Task: estimate the GGA-PBEsol result for CaScTaIr2 in No. 119.
Answer: min. optical phonon freq. at Γ (imag. as negative) 109.4 cm-1, ab-plane electron-phonon resistivity at 300 K 62.36 μΩ-cm, phonon-limited resistivity along the c axis at 300 K 45.71 μΩ-cm, electron-phonon interaction constant lambda 0.402 and mean free path of electrons at 300 K 4.759 nm

Q: What does GFN1-xTB (tight binding) give for NbPt2S2Se4 in No. 156?
A: The min. optical phonon freq. at Γ (imag. as negative) is -117.8 cm-1.

Q: What does MACE-MPA-0 (machine-learned potential) give for RhNiMg2 in No. 123?
A: The min. optical phonon freq. at Γ (imag. as negative) is 78.22 cm-1.

Q: What does r²SCAN+rVV10 give for MoO2I2 in No. 9 (on the lattice of MoO2Br2)?
A: The min. optical phonon freq. at Γ (imag. as negative) is 48.10 cm-1.

Task: estimate the GGA-PBEsol result for CdSO4 in No. 63.
Answer: min. optical phonon freq. at Γ (imag. as negative) 41.10 cm-1

Q: What does r²SCAN+D3(BJ)-ATM give for Al4CO4 in No. 36 (+2% uniaxial strain along [010], other dimensions held)?
A: The min. optical phonon freq. at Γ (imag. as negative) is 157.5 cm-1, the average high-frequency dielectric constant is 3.139 and the n_∞ (orientational average) is 1.772.
In experiments on unstrained Al4CO4 (orthorhombic), the refractive index is 2.01 (at 589 nm, greatest principal value).

Task: estimate the GGA-PBEsol result for InGaAl4N3P3 in No. 8 (+1.5% uniaxial strain along [100]).
Answer: min. optical phonon freq. at Γ (imag. as negative) 87.81 cm-1

Q: What does GAM give for Li3SbSe2Te2 in Cmm2?
A: The min. optical phonon freq. at Γ (imag. as negative) is 39.04 cm-1.